Computed values

| crystal | space group | system | theory | calculated Eg bowing factor [eV] |
|---|---|---|---|---|
| AgInTe1.5Se0.5 | I-42d | random alloy | DFT-HSE06 | 0.36 |